| formula | symmetry | functional | Ni 3d partial density of states at the Fermi level per eV per Ni atom | Ga 4s partial density of states at the Fermi level per eV per Ga atom | Ga 4p partial density of states at the Fermi level per eV per Ga atom | Si 3p partial density of states at the Fermi level per eV per Si atom |
|---|---|---|---|---|---|---|
| Ni$_8$Ga$_2$Si | C2/m | DFT (r2SCAN) | 0.91 | 0.059 | 0.26 | 0.28 |